First-principles data

ZrTaSi [Imma] by PET-OMAD-S (machine-learned potential) → cell volume V (Z = 4) 210.8 Å³
Ni7W6 [R-3m] by EAM (force field) → unit cell volume (hexagonal axes) 520.2 Å³, number of formula units Z 3